crystal	symmetry	theory	remark	result
non-crystalline Ge₃₉Te₃₅As₂₆	-	r²SCAN+rVV10	a learned potential made the glass	density (d) 5.299 g cm⁻³; Young's modulus (Y) 31.454 GPa; mean coordination number 3.073; average bond length d_avg 2.592 Å; ΔEf 0.078 eV atom⁻¹
amorphous In50Hf28Ga22 oxide	-	r²SCAN+rVV10	a learned potential made the glass	density (d) 7.281 g cm⁻³; Young's modulus (Y) 110.959 GPa; mean cation coordination number 5.539; average bond length d_avg 2.087 Å; ΔEf -2.412 eV atom⁻¹
monoclinic magnesium rhodium germanide (Mg₄RhGe)	C2/c	r²SCAN	-	theoretical density 3.67 g cm⁻³
monoclinic SrGeSe₂	P2₁/c	r²SCAN	-	theoretical density 4.63 g cm⁻³; energy above the convex hull of competing phases 44 meV atom⁻¹; E_coh per atom 3.96 eV atom⁻¹
amorphous Fe61P23Hf16	-	r²SCAN	a learned potential made the glass	density (d) 8.704 g cm⁻³; mean coordination number 11.8; average bond length d_avg 2.648 Å; ΔEf -0.313 eV atom⁻¹
amorphous Ta43Zr28Y24Hf5 oxide	-	r²SCAN+rVV10	a learned potential made the glass	density (d) 6.819 g cm⁻³; Young's modulus (Y) 107.357 GPa; mean cation coordination number 6.345; average bond length d_avg 2.128 Å; ΔEf -3.435 eV atom⁻¹
monoclinic bismuth titanium oxide (Bi₈Ti₄O₂₁)	C2	r²SCAN	-	theoretical density 8.29 g cm⁻³
orthorhombic neodymium palladium germanide (Nd₂PdGe₃)	Pmm2	r²SCAN	-	theoretical density 7.66 g cm⁻³; energy above the convex hull of competing phases 37 meV atom⁻¹; total density of states (TDOS) at EF 0.36 per eV per atom